Within SevenNet-l3i5 (machine-learned potential), Nb2MoCo [Fm-3m, No. 225] is found to have a volume of the conventional unit cell of 250.4 Å³ and a number of formula units Z of 4.
Cs5H4Br [C2/m, No. 12] was studied in DFT-HSE06, where its cell volume (20 atoms) equals 735.9 Å³ and its volume per atom equals 36.79 Å³.
Hf2N2Se [P-3m1, No. 164] was studied in DFT-r2SCAN, where its volume of the unit cell (5 atoms) equals 74.90 Å³.
Within DFT-HSE06, Li7Ag2 [P-31m, No. 162] is found to have a unit cell volume (Z = 1) of 161.2 Å³.
IrTaO4 [I41md, No. 109] was studied in DFT-r2SCAN, where its unit cell volume (24 atoms) equals 272.4 Å³.
NaLiMn2Te4 [Pm] was studied in DFT-PBE, where its volume of the conventional unit cell (8 atoms) equals 239.8 Å³.
Within DFT-PBE, SnSTe [R3m] is found to have a unit cell volume (hexagonal axes) of 256.3 Å³ and a number of formula units Z of 3.
CuGaGeP3 [P1] was studied in r2SCAN+rVV10, where its unit cell volume (48 atoms) equals 891.8 Å³.
GeSb2Se2Te2 [I-4m2, No. 119] was studied in AM05, where its unit-cell volume equals 401.5 Å³ and its number of formula units Z equals 2.
Within r2SCAN+rVV10, Fr3RbSe2 [P-4m2, No. 115] is found to have a volume of the conventional unit cell (6 atoms) of 295.4 Å³ and a volume per atom of 49.24 Å³.
HgTl3Bi [R3m, No. 160] was studied in r2SCAN+rVV10, where its unit cell volume (hexagonal axes, Z = 3) equals 435.2 Å³.
Within r2SCAN+rVV10, alpha-TiPt is found to have a conventional cell volume of 61.04 Å³, a number of atoms in the cell of 4 and a volume per atom of 15.26 Å³.
Within DFT-r2SCAN, La3RhS2 [I4/mmm, No. 139] is found to have a unit cell volume of 313.0 Å³, a number of formula units Z of 2 and a volume per atom of 26.08 Å³.
Within DFT-r2SCAN, InAlP2 [R3m, No. 160] is found to have a cell volume (hexagonal axes, 24 atoms) of 553.4 Å³.
Within r2SCAN+U, Y8Cu7MgO20 [P1, No. 1] is found to have a volume of the conventional unit cell of 471.6 Å³ and a number of formula units Z of 1.
BaCaHf2O6 [Imm2, No. 44] was studied in MACE-MPA-0 (machine-learned potential), where its unit-cell volume equals 280.2 Å³ and its number of formula units Z equals 2.
Ba2Sr2Ti2Te3Se5 [P1] was studied in PET-OMat-S (machine-learned potential), where its cell volume V equals 482.9 Å³ and its number of formula units Z equals 1.
Within PET-MAD-S 1.6 (machine-learned potential), ZrHfSe4 [P-4m2] is found to have a volume of the unit cell of 145.4 Å³ and a number of atoms in the cell of 6.
Within DFT-r2SCAN, K2Ca2IrO6 [C2/m, No. 12] is found to have a cell volume of 349.8 Å³ and a number of atoms in the cell of 22.
BaNiGa [P63/mmc] was studied in DFT-PBEsol, where its volume of the unit cell equals 144.6 Å³ and its number of atoms in the cell equals 6.
Within r2SCAN+rVV10, AgPbBr3 [R3c] is found to have a conventional cell volume (hexagonal axes, 30 atoms) of 934.2 Å³.
Within r2SCAN+rVV10, orthorhombic dicalcium silicide is found to have a cell volume V of 326.3 Å³ and a number of atoms in the cell of 12.
Within DFT-r2SCAN, Bi16Sc15ZrS48 [R3, No. 146] is found to have a unit cell volume (hexagonal axes, 240 atoms) of 5770 Å³.
Ag2SbOF5 [Imm2, No. 44] was studied in DFT-HSE06 (remark: doubtful: two programs disagree under PBEsol), where its conventional cell volume equals 356.2 Å³, its number of atoms in the cell equals 18 and its volume per atom equals 19.79 Å³.